Simulation summary

Formula & Symmetry & Functional & Conventional cell volume [Å³] & Number of formula units Z \\
\hline
Ir$_{6}$SnGe$_{2}$B$_{6}$ & #69 & PET-OMAD-S (machine-learned potential) & 714.9 & 4 \\